## Sr4GeSe5 in I4
r2SCAN+rVV10 results
splitting of the top two valence bands: 0.20 eV

## Cs2CdSiSe4 in C2/c
r2SCAN+rVV10 results
net spin moment: 0.00 μ_B/atom

## monoclinic Ca$_{2}$AgSi in P2$_{1}$/m
DFT (r2SCAN) results
atomic volume: 25.6 A^3/atom

## tetragonal Zn$_{2}$SnS$_{4}$ in I-42m, at 300 K
DFT (r2SCAN) results
κ$_{L}$,a: 8.5 W m⁻¹ K⁻¹
lattice thermal conductivity κ$_{l}$ in the b direction: 8.5 W m⁻¹ K⁻¹
lattice thermal conductivity κ$_{l}$ in the c direction: 13 W m⁻¹ K⁻¹